1. monoclinic ordered CuGaTe$_{0.5}$Se$_{1.5}$ (space group C2, #5): GW (G0W0@r2SCAN) Z$_{VBM}$ 0.70, quasiparticle weight at the conduction band minimum 0.76
2. trigonal Cu$_2$CaS$_2$ (space group P$\bar{3}$m1, #164): GW (G0W0@r2SCAN) Z$_{VBM}$ 0.73, quasiparticle weight at the conduction band minimum 0.80
3. cubic RuMnTaGe (space group F$\bar{4}$3m, #216): GW (G0W0@HSE06) Z$_{VBM}$ 0.77, quasiparticle weight at the conduction band minimum 0.81
4. rhombohedral AlLu$_3$O$_6$ (space group R$\bar{3}$, #148): GW (G0W0@r2SCAN) Z$_{VBM}$ 0.79, quasiparticle weight at the conduction band minimum 0.85